{"formula": "Co3Ga", "sg": "Cmcm, no. 63", "xc": "PBEsol+DMFT", "electronic specific-heat coefficient γ [mJ/(mol K²)]": 73.64}
{"formula": "FeCo2Al3", "sg": "P4/mmm, no. 123", "xc": "PBEsol+DMFT", "electronic specific-heat coefficient γ [mJ/(mol K²)]": 12.150}
{"formula": "CoNi3In2", "sg": "Cm, no. 8", "xc": "PBEsol+DMFT", "electronic specific-heat coefficient γ [mJ/(mol K²)]": 41.472}
{"formula": "ZrTiCu", "sg": "P4/nmm, no. 129", "xc": "PBEsol+DMFT", "electronic specific-heat coefficient γ [mJ/(mol K²)]": 4.794}
{"formula": "TiGe2", "sg": "P21/m, no. 11", "xc": "PBEsol+DMFT", "remark": "doubtful: the k-mesh, or the interpolation on it, may be too coarse", "electronic specific-heat coefficient γ [mJ/(mol K²)]": 2.376}
{"formula": "NiAuIn", "sg": "Imma, no. 74", "case": "+0.8% uniaxial strain parallel to [010]", "xc": "PBEsol+DMFT", "electronic specific-heat coefficient γ [mJ/(mol K²)]": 3.543}
{"formula": "Ca3V2O7", "sg": "I4/mmm", "case": "on the lattice of Sr3V2O7", "xc": "PBEsol+DMFT", "electronic specific-heat coefficient γ [mJ/(mol K²)]": 19.00}
{"formula": "CoPt2Cu", "sg": "P4/mmm, no. 123", "xc": "PBEsol+DMFT", "electronic specific-heat coefficient γ [mJ/(mol K²)]": 44.44}
{"formula": "NbNiSi", "sg": "Pnma, no. 62", "xc": "PBEsol+DMFT", "electronic specific-heat coefficient γ [mJ/(mol K²)]": 5.256}
{"formula": "Mg2Co3Ga", "sg": "R-3m", "case": "+1% biaxial strain in the (0001) plane", "xc": "PBEsol+DMFT", "electronic specific-heat coefficient γ [mJ/(mol K²)]": 97.98}
{"formula": "HfTi3N4", "sg": "Pm-3m", "xc": "PBEsol+DMFT", "electronic specific-heat coefficient γ [mJ/(mol K²)]": 9.904}
{"formula": "Pt4Co4Al", "sg": "I4/mmm, no. 139", "xc": "PBEsol+DMFT", "electronic specific-heat coefficient γ [mJ/(mol K²)]": 130.95}
{"formula": "YFeB", "sg": "P4/nmm, no. 129", "case": "at p = 4 GPa", "xc": "PBEsol+DMFT", "electronic specific-heat coefficient γ [mJ/(mol K²)]": 12.324}
{"formula": "ZrRu2Ge2", "sg": "I4/mmm, no. 139", "xc": "PBEsol+DMFT", "electronic specific-heat coefficient γ [mJ/(mol K²)]": 4.475}
{"formula": "Fe3W", "sg": "Pm-3m, no. 221", "xc": "PBEsol+DMFT", "electronic specific-heat coefficient γ [mJ/(mol K²)]": 23.976}
{"formula": "Ta4NiP", "sg": "P4/mcc", "case": "(101) surface, 3.8 Å film", "xc": "PBEsol+DMFT", "electronic specific-heat coefficient γ [mJ/(mol K²)]": 15.714}
{"formula": "LaRh", "sg": "P21/m, no. 11", "xc": "PBEsol+DMFT", "electronic specific-heat coefficient γ [mJ/(mol K²)]": 1.614}
{"formula": "VZrS3Te", "sg": "P3m1, no. 156", "xc": "PBEsol+DMFT", "electronic specific-heat coefficient γ [mJ/(mol K²)]": 45.258}
{"formula": "Ti4GaC2O", "sg": "P-6m2, no. 187", "xc": "PBEsol+DMFT", "electronic specific-heat coefficient γ [mJ/(mol K²)]": 8.544}
{"formula": "VW", "sg": "Fd-3m, no. 227", "case": "(111) in-plane biaxial strain of -0.75%", "xc": "PBEsol+DMFT", "electronic specific-heat coefficient γ [mJ/(mol K²)]": 5.412}
{"formula": "TmCo2B2C", "sg": "I4/mmm, no. 139", "xc": "PBEsol+DMFT", "electronic specific-heat coefficient γ [mJ/(mol K²)]": 13.404}
{"formula": "ZrRuSi2", "sg": "R-3m, no. 166", "xc": "PBEsol+DMFT", "electronic specific-heat coefficient γ [mJ/(mol K²)]": 3.924}
{"formula": "FeIr2Rh", "case": "film with its surfaces parallel to the (100) planes, t_film ≈ 8 Å, surface ∥ parent {110}_tet, Ru replacing the outermost Fe", "xc": "PBEsol+DMFT", "electronic specific-heat coefficient γ [mJ/(mol K²)]": 28.612}
{"formula": "Mo2Co3Rh3", "sg": "Pm, no. 6", "xc": "PBEsol+DMFT", "electronic specific-heat coefficient γ [mJ/(mol K²)]": 29.504}
{"formula": "Pt5Ni3", "sg": "Cmmm", "xc": "PBEsol+DMFT", "electronic specific-heat coefficient γ [mJ/(mol K²)]": 59.984}
{"formula": "PdAu2", "sg": "R-3m", "case": "(11-20) surface, 4.3 Å film", "xc": "PBEsol+DMFT", "remark": "doubtful: the k-mesh, or the interpolation on it, may be too coarse", "electronic specific-heat coefficient γ [mJ/(mol K²)]": 3.621}
{"formula": "RuPt", "sg": "Pmmn", "xc": "PBEsol+DMFT", "electronic specific-heat coefficient γ [mJ/(mol K²)]": 4.996}
{"formula": "Re5Ni", "sg": "P4/mmm, no. 123", "case": "in the Mn5Ni lattice", "xc": "PBEsol+DMFT", "electronic specific-heat coefficient γ [mJ/(mol K²)]": 9.474}
{"formula": "1T-VTe2", "sg": "P-3m1, no. 164", "case": "(0001) in-plane biaxial strain of -1.5%", "xc": "PBEsol+DMFT", "electronic specific-heat coefficient γ [mJ/(mol K²)]": 16.623}
{"formula": "ordered Ta0.5Nb0.5W", "sg": "Immm, no. 71", "xc": "PBEsol+DMFT", "electronic specific-heat coefficient γ [mJ/(mol K²)]": 3.344}
{"formula": "HfTi2C", "sg": "Cmmm", "xc": "PBEsol+DMFT", "electronic specific-heat coefficient γ [mJ/(mol K²)]": 8.456}
{"formula": "Sc3Rh2", "case": "film with its surfaces parallel to the (0001) planes, thickness ≈ 11 Å, Hf substituted for the outermost Sc", "xc": "PBEsol+DMFT", "electronic specific-heat coefficient γ [mJ/(mol K²)]": 10.050}